{"formula": "CaNbO2N", "sg": "Cc", "xc": "r²SCAN", "cell volume [Å³]": 254.2, "number of formula units Z": 4}
{"formula": "MnSnS3", "sg": "P21/m", "xc": "rev-vdW-DF2", "cell volume V [Å³]": 231.6, "number of atoms in the cell": 10}
{"formula": "CoInLaO5", "sg": "R3", "xc": "r2SCAN+U", "unit cell volume (hexagonal axes) [Å³]": 1155, "number of atoms in the cell": 96, "volume per atom [Å³]": 12.03}
{"formula": "BaCdO2", "sg": "Pnma", "xc": "r2SCAN+rVV10", "volume of the unit cell [Å³]": 267.2, "number of formula units Z": 4, "volume per atom [Å³]": 16.70}